Computed values

- C$_{6}$H$_{34}$B$_{20}$N$_{2}$O$_{2}$ (P-1, no. 2): DFT-HSE06 theoretical smallest direct gap 3.96 eV, theoretical E$_{g}$ (with SOC) 3.90 eV
- lanthanum oxychloride (001) (P4/nmm) contacted by tantalum dioxide (100) (P4$_{2}$/mnm): r2SCAN+rVV10 with HSE06 band edges (remark: this method failed a lab check: a barrier's change between two metals on one substrate) Schottky barrier Φ$_{n}$ 1.79 eV, Schottky barrier Φ$_{p}$ 3.81 eV
- a-Ta$_{2}$O$_{5}$-HfO$_{2}$-ZrO$_{2}$ (molar ratio 50.4:40.6:9): r2SCAN+rVV10 (remark: a learned potential made the glass) material density 8.012 g/cm3, elastic modulus 108.154 GPa, avg. CN of cations 5.983, average bond length 2.020 Å, per-atom formation energy -3.231 eV per atom
- SiZr$_{2}$ (I4/mcm, no. 140), Zr 3d photoelectron line, reference: zirconium, in space group 194: DFT-r2SCAN binding energy with respect to E$_{F}$ 178.49 eV, core-level shift -0.31 eV, initial-state contribution to the core-level shift -0.46 eV, final-state contribution to the core-level shift 0.15 eV
- I$_{6}$Li$_{2}$O$_{18}$Pt (P3, no. 143), S dopant on an O site, Wyckoff 3d, x = 0.53, y = 0.39, z = 0.32: DFT-HSE06 E(1+/2+) - E$_{VBM}$ 1.58 eV, E$_{CBM}$ - E(1+/2+) 1.96 eV, E(0/1+) - E$_{VBM}$ 1.73 eV, E$_{CBM}$ - E(0/1+) 1.81 eV
- NiPt$_{5}$, (010)-oriented slab, ~12 Å thick, outermost Pt replaced by Pd: vdW-DF2 theoretical energy band gap 0.0 eV
- TiScBr6 (R-3): SevenNet-l3i5 (machine-learned potential) shear modulus (VRH average) 16.60 GPa, Young's modulus E in the Hill approximation 38.68 GPa, elastic constant C$_{11}$ 36.63 GPa, elastic constant C$_{12}$ 1.83 GPa, elastic constant C$_{13}$ 14.08 GPa, elastic constant C$_{33}$ 46.54 GPa
- MoWSi2C4 (P3m1): DFT-PBEsol lowest ω$_{opt}$(Γ) (< 0 if imaginary) 67.37 cm^-1
- CoO$_{6}$SnW (P2/c, no. 13): r2SCAN+U+rVV10 net magnetization 0.0 μ_B/atom
- CoGa$_{4}$Zn (Ibam, no. 72): DFT-r2SCAN average QTAIM atomic volume of Co 12.4 Å³, average QTAIM atomic volume of Zn 17.7 Å³, average QTAIM atomic volume of Ga 17.4 Å³
- La$_{2}$Pt$_{3}$Si (Pmm2, no. 25): DFT-r2SCAN width of the hyperbolic frequency range 0.00 eV, average interband contribution to Im(ε) in the 800–2500 nm range 39
- BaIn$_{4}$Pt (Cmcm, no. 63): DFT-r2SCAN V$_{zz}$(Ba) 7.17 ×10²¹ V/m², EFG asymmetry parameter η at the Ba site 0.33, magnitude of e²qQ/h at the Ba site 40.9 MHz, highest ν$_{NQR}$(Ba) 20.8 MHz